formula  symmetry  functional  bulk modulus [GPa]
Sr<sub>4</sub>Ga<sub>3</sub>  P-3  r²SCAN  25